Computed values

According to PBEsol, Rb3LiAg2Bi2 in Pm, #6 has a mean distance between the lithium site and the 14 closest atoms of 3.856 Å.